First-principles data

Sc2GeTe4 (#12) / r2SCAN / Frohlich coupling (hole) 0.92 / Frohlich coupling (electron) 0.69
Sn2CdBeP4 (#82) / r2SCAN / Frohlich coupling (hole) 0.20 / Frohlich coupling (electron) 0.18